{"compound": "C", "space_group": "Fd-3m", "expt.": "shear modulus = 535 GPa (diamond, isotropic average), Young's modulus = 1200 GPa (diamond, approximate value), C11 = 1076 GPa (diamond, 300 K), C12 = 125 GPa (diamond, single crystal, 298 K, adiabatic), C44 = 576 GPa (cubic, single crystal)", "method": "DFT (PBE)", "modulus of rigidity (Hill average) [GPa]": 516.1, "isotropic Young's modulus in the Voigt–Reuss–Hill (VRH) scheme [GPa]": 1109, "C11 [GPa]": 1048, "C12 [GPa]": 127.5, "C44 [GPa]": 557.2}
{"compound": "Si3C5", "space_group": "P-43m", "method": "DFT (PBEsol)", "modulus of rigidity (Hill average) [GPa]": 219.0, "isotropic Young's modulus in the Voigt–Reuss–Hill (VRH) scheme [GPa]": 508.3, "maximum zone-centre vibrational frequency of the computational cell [cm⁻¹]": 888.9, "enthalpy of mixing ΔH_mix with respect to pure Fd-3m silicon and Fd-3m carbon [meV per atom]": 152.0, "Poisson's ratio (Voigt–Reuss–Hill average)": 0.161, "empirically estimated Vickers hardness [GPa]": 33.07}